DFT results

crystal & symmetry & functional & result \\
\hline
C$_{4}$CrNb$_{3}$ & Pm-3m & rSCAN & unit cell volume (8 atoms) 87.75 Å³; volume per atom 10.97 Å³ \\
O$_{4}$SiSn & Cmmm & DFT-PBEsol & unit cell volume 119.2 Å³; number of formula units Z 2 \\